First-principles data

## Ca2AcUO6 (R3)
r²SCAN+U results
electron effective mass m*: 7.90 m0

## NaTeF5 (sodium pentafluorotellurate(IV)) (Pnma, No. 62)
r²SCAN results
first-neighbor distance r(Te–F): 1.90 Å
first-neighbor distance r(Na–F): 2.25 Å

## La2Te3 (lanthanum(III) telluride) (Pnma, No. 62)
r²SCAN results
r2SCAN E_g w/o SOC: 0.40 eV
experiment: La2Te3 (I-43d): band gap = 1.4 eV

## Ti3V2Mn3 (Immm, No. 71)
r²SCAN results
enthalpy of formation: -0.10 eV/atom

## K2Ca6Si4O15 (P2/c, No. 13), N substituting for O (N_O), at (0, 0.26, 0.25), Wyckoff 2e, for the growth condition that minimizes the defect's E_f
r²SCAN with HSE06 band edges results
formation energy E_f of the defect with charge 0 for a Fermi level at the top of the valence band: 1.70 eV
formation energy E_f of the defect with charge -1 for a Fermi level at the top of the valence band: 3.94 eV

## La6Au2CN (P21/c, No. 14)
r²SCAN results
enthalpy of formation: -0.75 eV/atom

## C13H9BrN2 (P-1, No. 2)
r²SCAN+rVV10 results
ΔE_hull: 334 meV/atom
cohesive energy of the solid: 5.19 eV/atom
mass per unit volume: 1.68 g cm⁻³

## Mn2Pt2O7 (Fd-3m), at 300 K
r²SCAN+U results
remark: metallic, and in good metals electrons carry most of the heat; the lattice part leaves out scattering by electrons, so may be too high
phonon thermal conductivity: 7.9 W/m·K
lattice contribution to thermal conductivity in the isotopically pure limit: 7.9 W/m·K
κ_lat (grain size 100 nm): 5.2 W/m·K
lattice contribution to the thermal diffusivity: 2.7 mm²/s
ρc_v: 2.92 MJ/(m³ K)
specific-heat-weighted anharmonic phonon linewidth in percent of frequency: 2.6

## Rh2SeSCl2 (Cm, No. 8)
r²SCAN+rVV10 results
ΔE_hull: 21 meV/atom
cohesive energy of the solid: 4.10 eV/atom
mass per unit volume: 5.35 g cm⁻³

## hexagonal CsNiF3 (P63/mmc)
r²SCAN+U shifted to the HSE06 gap results
refractive index in the long-wavelength limit: 1.53
electronic part of the relative permittivity (ε_el): 2.33
real part of the complex refractive index at 589 nm: 1.54
static electronic birefringence: 0.020
birefringence (λ = 589 nm): 0.022
Abbe no.: 75
experiment: refractive index = 1.5102 (at 589 nm, greatest principal value)

## BaSrF2 (R-3m)
HSE12s results
lowest zone-center optical phonon frequency (negative if imaginary): 75.08 cm-1

## Ca2PtIn6 (P-3m1)
r²SCAN results
average atomic basin volume of calcium from Bader analysis: 15.7 Å³
average atomic basin volume of platinum from Bader analysis: 28.1 Å³
average atomic basin volume of indium from Bader analysis: 27.3 Å³